Simulation summary

Compound & Space group & Theory & Result \\
\hline
MgZnS$_2$ (112) & P$\bar{4}$m2 & the study of adsorption in HSE06 (starting from r2SCAN+rVV10's structures) & energy of adsorption of CO from the Heyd–Scuseria–Ernzerhof (HSE06) functional -0.41 eV \\
LiBaP (11$\bar{2}$2) & P$\bar{6}$m2 & the study of adsorption in HSE06 (starting from r2SCAN's structures) & energy of adsorption of CO from the Heyd–Scuseria–Ernzerhof (HSE06) functional -0.81 eV \\
CuNiVO$_4$ (010) & Cmcm & the study of adsorption in HSE06 (starting from r2SCAN's structures) & energy of adsorption of CO from the Heyd–Scuseria–Ernzerhof (HSE06) functional -0.52 eV; energy of adsorption of H$_2$O from the Heyd–Scuseria–Ernzerhof (HSE06) functional -0.71 eV; adsorption energy of CO relative to that of H$_2$O at the HSE06 level 0.19 eV \\